- Cu₂FeO₂(BO₃) ludwigite: r2SCAN+U r2SCAN+U BTE phonon MFP at 50% thermal conductivity accumulation at 300 K 21.9 nm, relative weight of four-phonon processes in the scattering of heat-conducting phonons at 300 K (r2SCAN+U Boltzmann transport) 10.7 %, κL/κL,bulk for 50 nm grains at 300 K (r2SCAN+U) 68.2 %
- YF₃(111) covered by Rh(110): r2SCAN+rVV10 minimum atom–atom distance between film and substrate 2.19 Å, interface dipole Δ 0.507 eV
- Rb₂RaU₂O₇ (I4/mmm, tetragonal): r2SCAN+U ΔEf -3.14 eV/atom
- CuFeF₆ (Fm3̄m, cubic): HSE magnitude of the largest Fe magnetic moment within atomic spheres 4.04 μ_B, magnitude of the largest Cu magnetic moment within atomic spheres 1.28 μ_B
- SrIn₂Ga (P4/nmm, tetragonal): r²SCAN density of states at the Fermi level 0.38 per eV per atom
- MgZrTeO₆ (P312, trigonal), +2% biaxial strain in the (11-20) plane: PET-MAD-S 1.6+D3(BJ) (machine-learned potential) lowest optical phonon frequency at Γ (imaginary shown as negative) 66.58 cm-1
- Na5LiCo2(CO3)2(PO4)2 (P1): r2SCAN+U largest magnetic moment from the spin density integrated over an atomic sphere 2.62 μ_B
- Sr₃AgN (Pm3̄m, cubic): r2SCAN+rVV10 lightness in the CIE L*a*b* color space 53, CIELAB a* (+ red, − green) 1, yellowness (b*) -10, C* (CIELAB color) 10